DFT results

[r2SCAN] Li₄O₅Si (P2₁/m): volume = 9.3 Å³ per atom
[r2SCAN+U+rVV10] Cl₁₈ScTi₈ (P1): volume = 23.0 Å³ per atom
[r2SCAN] B₃Li (R-3m): volume = 9.0 Å³ per atom
[r2SCAN] As₄LaPa₃ (Pm-3m): volume = 25.2 Å³ per atom